Simulation summary

compound & symmetry & case & theory & result \\
\hline
Mg$_6$ZnAl & P4/mmm & - & PET-OMAD-S (machine-learned potential) & Voigt–Reuss–Hill shear modulus 20.77 GPa; modulus of elasticity (Hill average) 53.07 GPa; elastic constant C$_{11}$ 60.07 GPa; elastic constant C$_{12}$ 29.38 GPa; elastic constant C$_{13}$ 29.64 GPa; elastic constant C$_{33}$ 60.57 GPa \\
MnFeCoGa & I$\bar{4}$m2 & superlattice, 3/3 stacking & PET-OMat-S (machine-learned potential) & Voigt–Reuss–Hill shear modulus 79.99 GPa; modulus of elasticity (Hill average) 203.4 GPa; VRH Poisson's ratio 0.272; polycrystalline P-wave velocity 5.487 km s⁻¹; shear sound speed (polycrystalline) 3.072 km s⁻¹; Θ$_D$ (elastic) 448.1 K \\
Ba$_2$CaSe$_2$F$_2$ & P$\bar{4}$m2 & - & SevenNet-0+D3(BJ) (machine-learned potential) & Voigt–Reuss–Hill shear modulus 19.51 GPa; modulus of elasticity (Hill average) 50.68 GPa; elastic constant C$_{11}$ 78.37 GPa; elastic constant C$_{12}$ 20.87 GPa; elastic constant C$_{13}$ 29.86 GPa; elastic constant C$_{33}$ 61.18 GPa \\
MgCd$_3$Zn$_3$Te$_7$ & R3m & - & PET-OMat-S (machine-learned potential) & Voigt–Reuss–Hill shear modulus 15.34 GPa; modulus of elasticity (Hill average) 40.41 GPa; elastic constant C$_{11}$ 59.48 GPa; elastic constant C$_{12}$ 26.26 GPa; elastic constant C$_{13}$ 22.81 GPa; elastic constant C$_{33}$ 69.78 GPa \\